Calculated properties

- A15 V<sub>3</sub>Sn (Pm-3n, cubic): HSE12 (remark: without LO-TO splitting) highest zone-center phonon frequency 296 cm-1
- MoCr (Imma): r2SCAN meta-GGA plasma frequency 4.81 eV, rms Fermi velocity 6.25 ×10⁵ m/s, resistivity times mean free path 13.8 ×10⁻¹⁶ Ω m², lowest plasma frequency 4.15 eV, highest plasma frequency 5.12 eV, resistivity times mean free path along best axis 12.1 ×10⁻¹⁶ Ω m²
- monoclinic C<sub>24</sub>H<sub>16</sub>O<sub>4</sub> (C2, monoclinic): r2SCAN+rVV10 electron mass (along b) 4.5 m_e, electron mass (at 2° from [10−1]) 5.5 m_e, electron mass (at 23° from the normal to the bc plane) 9.3 m_e
- hexagonal PtPbBi (P-62m, hexagonal): r2SCAN meta-GGA formation energy -0.15 eV/atom
- triclinic In<sub>3</sub>Bi<sub>3</sub>Se<sub>3</sub>S<sub>5</sub> (P1, triclinic): v2-sregTM density of states within about 0.4 eV of the Fermi level 0.246 states/eV per atom
- Ta2O5 (Pmmn): r2SCAN meta-GGA isochoric specific heat at 298 K 0.299 J/(g K)
- SrHf0.5Ru0.5O3 (I4/mcm), random alloy: r2SCAN meta-GGA (remark: The cell didn't keep the structure that is given, since the atoms of one kind of site moved 0.26 Å together, so its values are those of a distorted form) volume 12.9 Å³/atom
- orthorhombic Mg<sub>6</sub>Ag<sub>2</sub>In (Immm, orthorhombic): r2SCAN meta-GGA states at the Fermi level per eV per atom of its element (Ag 4d) 0.027, states at the Fermi level per eV per atom of its element (In 5s) 0.077, states at the Fermi level per eV per atom of its element (In 5p) 0.46
- trigonal BiCoSeO<sub>6</sub> (P-31c, trigonal), 300 K: r2SCAN+U cubic forces at classical thermal displacements percent of harmonic 12, four phonon percent of heat carrying phonons scattering 8, tunnelling percent of conductivity 5
- triclinic SnBi<sub>3</sub>Sb<sub>6</sub> (P1, triclinic): G₀W₀@r2SCAN lifetime of electrons at 2 eV by G0W0 14.5 fs, inelastic mean free path of electrons at 2 eV by G0W0 14.0 nm, inelastic mean free path of electrons at 5 eV by G0W0 1.8 nm, lifetime of holes at 2 eV by G0W0 9.6 fs, inelastic mean free path of holes at 2 eV by G0W0 7.1 nm
- tetragonal Li<sub>2</sub>BaSiTe<sub>4</sub> (I-42m, tetragonal): r2SCAN meta-GGA bulk modulus 28 GPa
- trigonal BaNiTeO<sub>6</sub> (P312, trigonal): r2SCAN+U electron density of states mass 3.3 m_e, effective density of conduction states at 300 K 1.5e+20 per cm³, distance to the next conduction band 0.47 eV, hole mass 7.1 m_e, hole density of states mass 8.2 m_e, effective density of valence states at 300 K 5.9e+20 per cm³
- V4Nb (R-3m): GGA-PBEsol lowest optical phonon at the zone centre (negative if imaginary) 172.5 cm⁻¹
- Fe4AlGe (Pmc21): r2SCAN meta-GGA resistivity times mean free path along worst axis 16.7 ×10⁻¹⁶ Ω m², spin polarisation of current 66 %
- Cu (Fm-3m): OFR2 elastic constant C33 206 GPa, elastic constant C44 92.5 GPa, elastic constant C66 92.5 GPa; vs experiment: C44 75 GPa (from elastic measurements), C66 75.2 GPa (single crystal)
- monoclinic BaCuSi<sub>2</sub>P<sub>3</sub> (P2<sub>1</sub>/m, monoclinic), (10-2) facet, terminated by BaCu over Si<sub>2</sub>P: r2SCAN meta-GGA empty surface states below conduction bottom 0.12 eV, tensile surface stress averaged over directions 0.6 N/m